Computed values

We ran LDA on cubic germanium(II) oxide (space group Fm3̄m, #225) and found that its unit cell volume (Z = 4) is 101.0 Å³.

We ran r2SCAN+rVV10 on Ba2CdCl6 (space group P21/c) and found that its volume of the conventional unit cell (18 atoms) is 508.0 Å³.